Calculated properties

formula  space group  method  energy above the convex hull [meV per atom]  atomization energy per atom [eV/atom]  electronic DOS g(EF) [per eV per atom]  band-structure Sommerfeld coefficient γ_band [mJ/(mol K²)]  mass per unit volume [g/cm^3]
Cu3Ag  Cmmm  r²SCAN  95  3.54  0.28  2.60  9.57